Calculated properties

compound, symmetry, method, result
K2CuCrF6, "Fm-3m, No. 225", r2SCAN+rVV10, cell volume (Z = 4) 532.8 Å³; volume per atom 13.32 Å³
Cs2RbTl3I6, C2/m, r2SCAN+rVV10, cell volume (Z = 2) 1145 Å³
Ga4SnS7, Pc, rVV10, cell volume (24 atoms) 571.2 Å³
Sn2Sb2Se5, "P-3m1, No. 164", r2SCAN+rVV10, cell volume (9 atoms) 243.2 Å³
ZrSSe, P-3m1, r2SCAN+rVV10, cell volume 145.6 Å³; number of atoms in the cell 6
Co2Cu5, R-3m, PBEsol, cell volume (hexagonal axes) 232.2 Å³; number of formula units Z 3
TiTaWRu, "P4mm, No. 99", AM05, cell volume 61.36 Å³; number of atoms in the cell 4
Y2TaNb3Ge4, C222, PET-OMAD-S (machine-learned potential), cell volume 380.9 Å³; number of formula units Z 2; volume per atom 19.05 Å³
Zr5Ti4Ir4, I4/m, r2SCAN, cell volume 488.5 Å³; number of formula units Z 2
Ni2B3, "P63/mmc, No. 194", PBEsol, cell volume 81.93 Å³; number of formula units Z 2
Pb3SrTa2S9, P-3m1, PBEsol, cell volume (Z = 1) 398.7 Å³; volume per atom 26.58 Å³
Ca3Pt4Si4, "Immm, No. 71", r2SCAN, cell volume 422.0 Å³; number of formula units Z 2
Mg2BrI3, Pm, r2SCAN+D3(BJ)-ATM, cell volume (6 atoms) 197.7 Å³
NiAs-type CrTe, -, optB86b-vdW, cell volume (4 atoms) 88.26 Å³
CuAu-ordered GaAlAs2, "P-4m2, No. 115", CHGNet 0.3.0 (machine-learned potential), cell volume 94.82 Å³; number of atoms in the cell 4
Ge3SiO8, P2/m, PBEsol, cell volume (12 atoms) 108.2 Å³; volume per atom 9.020 Å³
corundum-type Cr2O3, -, r2SCAN, "cell volume (hexagonal axes, 30 atoms) 288.9 Å³"
Ge3C3Sb2, "P3m1, No. 156", r2SCAN+rVV10, cell volume (Z = 1) 130.3 Å³
NaAuF2, "R-3m, No. 166", HSE06, cell volume (hexagonal axes) 191.5 Å³; number of atoms in the cell 12
Cu2ZnSiSeS3, "Cm, No. 8", r2SCAN, cell volume (16 atoms) 298.6 Å³
TlMg3Zn8Te12, "P1, No. 1", HSEsol, cell volume (Z = 2) 1436 Å³
Mg4HgO5, "I4/m, No. 87", AM05, cell volume (20 atoms) 211.0 Å³
AgVO3, "R-3, No. 148", MACE-MPA-0 (machine-learned potential), "cell volume (hexagonal axes, 30 atoms) 378.3 Å³"
Cu2AuSn, "Pmmn, No. 59", r2SCAN, cell volume (Z = 2) 125.9 Å³
NiCu3, "R-3m, No. 166", SevenNet-0 (machine-learned potential), "cell volume (hexagonal axes, Z = 3) 137.5 Å³; volume per atom 11.46 Å³"
Sn2GeTe4, "C2/m, No. 12", HSE06, cell volume 435.2 Å³; number of atoms in the cell 14
RaPb3Br8, "Pm-3m, No. 221", r2SCAN+rVV10, cell volume 413.4 Å³; number of formula units Z 1
GeSi2O6, C2, PBEsol, cell volume 235.5 Å³; number of atoms in the cell 18
CdSc4Ir2, "R-3m, No. 166", r2SCAN, cell volume (hexagonal axes) 415.0 Å³; number of atoms in the cell 21; volume per atom 19.76 Å³
PtNiTe2, "R3m, No. 160", LDA, cell volume (hexagonal axes) 244.5 Å³; number of atoms in the cell 12
NaTlPo, "Pnma, No. 62", r2SCAN+rVV10, cell volume (12 atoms) 395.2 Å³
C30H36Br2N2O4, "P-1, No. 2", LDA, cell volume (Z = 1) 625.4 Å³